Computed values

compound & space group & theory & result \\
\hline
pseudocubic Si3P4 & P-43m, no. 215 & PBEsol & conventional cell volume (7 atoms) 127.4 Å³ \\
AgAl & Fd-3m, no. 227 & revPBE & conventional cell volume 286.8 Å³; number of formula units Z 8 \\
BaPbCl4 & P4/mmm, no. 123 & optB88-vdW & conventional cell volume (6 atoms) 187.1 Å³ \\
LuTlAsCl & R3m, no. 160 & PBE+D3(BJ) & conventional cell volume (hexagonal axes) 336.4 Å³; number of atoms in the cell 12 \\
GaAlN2 & P3m1, no. 156 & PBE & conventional cell volume 89.57 Å³; number of atoms in the cell 8 \\
SrNbSbS6 & P312, no. 149 & LDA & conventional cell volume (9 atoms) 216.6 Å³ \\
Ga3NAs2 & P3m1, no. 156 & MS-PBEl & conventional cell volume (Z = 1) 115.3 Å³; volume per atom 19.22 Å³ \\
Ta3NbAl4 & I4/mmm, no. 139 & SevenNet-l3i5 (machine-learned potential) & conventional cell volume 268.5 Å³; number of formula units Z 2 \\
1T-vanadium disulfide & - & LDA & conventional cell volume (3 atoms) 46.31 Å³ \\
ZrTi6PtSi8 & Pm, no. 6 & r2SCAN & conventional cell volume (Z = 1) 242.5 Å³ \\
Cs2TeCl4Br2 & I4/mmm, no. 139 & r2SCAN & conventional cell volume 621.1 Å³; number of atoms in the cell 18; volume per atom 34.50 Å³ \\
Cs2KMoBr4F2 & I4/mmm & PBEsol & conventional cell volume (20 atoms) 606.3 Å³ \\